compound; symmetry; functional; remark; result
cubic perovskite KGeI3; -; r²SCAN+D3(BJ); -; "cell volume V 201.8 Å³; number of atoms in the cell 5"
tetragonal NaTaO3; P4/mbm; GGA-PBEsol; -; "unit-cell volume 119.3 Å³; number of formula units Z 2"
orthorhombic InAl2P3 (indium aluminum phosphide); No. 44; GGA-PBEsol; -; volume of the conventional unit cell (Z = 2) 262.7 Å³
MgZn4S3Se2; R3m; HSE12; -; "unit-cell volume (hexagonal axes) 650.3 Å³; number of atoms in the cell 30"
monoclinic BaLa2Cl8 (barium lanthanum chloride); No. 12; GGA-PBEsol; -; "unit-cell volume 575.0 Å³; number of formula units Z 2"
trigonal PdPtSb2 (palladium platinum antimonide); No. 164; GGA-PBEsol; -; unit-cell volume (4 atoms) 81.61 Å³
Re3S5Te; Cm; rVV10; -; "conventional cell volume 349.9 Å³; number of formula units Z 2"
monoclinic SnGeSSe; No. 11; rev-vdW-DF2; -; "volume of the conventional unit cell 193.5 Å³; number of formula units Z 2"
triclinic In3GaSe4I4; No. 1; rVV10; -; "conventional cell volume 411.0 Å³; number of formula units Z 1"
orthorhombic Al3P2As; No. 21; GFN1-xTB (tight binding); -; "cell volume V (Z = 4) 514.5 Å³; volume per atom 21.44 Å³"
La7Y24InO48; R-3; HSE; -; unit cell volume (hexagonal axes, 240 atoms) 3715 Å³
orthorhombic RbKGa2H8 (rubidium potassium gallium hydride); No. 65; GGA-PBEsol; -; conventional cell volume (24 atoms) 290.1 Å³
FeHPO3; Pmn21; r²SCAN+U; -; "volume of the unit cell 150.1 Å³; number of atoms in the cell 12; volume per atom 12.51 Å³"
orthorhombic intermetallic Pd2In; No. 62; GGA-PBEsol; -; "unit-cell volume 193.9 Å³; number of atoms in the cell 12"
orthorhombic ZrTiTa2Ge2 (zirconium titanium tantalum germanide); No. 63; SOGGA11; -; "volume of the unit cell 445.9 Å³; number of formula units Z 4"
titanite (CaTiSiO5); No. 15; vdW-DF3-opt2; -; "unit cell volume 368.6 Å³; number of formula units Z 4"
hexagonal Nb4SiC2S; No. 187; r²SCAN; -; "unit cell volume 110.7 Å³; number of formula units Z 1"
Mn2Co3Ga; P-3m1; GGA-PBEsol; -; cell volume (12 atoms) 133.5 Å³
monoclinic Co3NiSe2S6; No. 12; r²SCAN+rVV10; -; conventional cell volume (24 atoms) 379.4 Å³
cubic Rb3NiH6 (rubidium nickel hydride); No. 225; r²SCAN; -; volume of the conventional unit cell (Z = 4) 643.0 Å³
rhombohedral NbSi3CGe3; No. 160; GFN1-xTB (tight binding); -; volume of the unit cell (hexagonal axes, 24 atoms) 451.0 Å³
tetragonal intermetallic Ag8Pb; No. 139; r²SCAN; -; "unit cell volume 332.5 Å³; number of formula units Z 2"
HfCrN; P4/nmm; LDA; -; "cell volume 67.93 Å³; number of formula units Z 2; volume per atom 11.32 Å³"
hexagonal intermetallic Ta3In; No. 194; AM05; -; unit cell volume (8 atoms) 146.8 Å³
orthorhombic LuTaO4 (lutetium tantalum oxide); No. 30; GGA-PBE; -; "unit cell volume 154.1 Å³; number of formula units Z 2"
Mo; Im-3m; GGA-PBEsol; -; "unit cell volume 30.70 Å³; number of atoms in the cell 2"
cubic K2ReBr6; Fm-3m; GGA-PBE; not the ground state; unit cell volume (36 atoms) 1207 Å³
Cr6GaGe; Pm-3; r²SCAN; -; "cell volume 93.65 Å³; number of atoms in the cell 8"
GaVO4; Cmmm; PET-OMat-S (machine-learned potential); -; "cell volume V 123.9 Å³; number of atoms in the cell 12"
monoclinic ZrTeSeCl2; No. 8; rev-vdW-DF2; -; conventional cell volume (Z = 4) 537.9 Å³
orthorhombic InGaS (indium gallium sulfide); No. 63; r²SCAN+rVV10; -; "cell volume 276.6 Å³; number of formula units Z 4; volume per atom 23.05 Å³"
orthorhombic CdZnSiO4; No. 74; GGA-PBEsol; -; "cell volume 305.9 Å³; number of atoms in the cell 28"